Simulation summary

Crystal, Symmetry, Theory, Result
Cs2Pr2ZrSe6, "C2/m, no. 12", r2SCAN+rVV10, cell volume V (Z = 2) 771.8 Å³; volume per atom 35.08 Å³
Mg2ZrTiNi4Bi4, I-4, GGA-PBEsol, unit cell volume (24 atoms) 461.0 Å³; volume per atom 19.21 Å³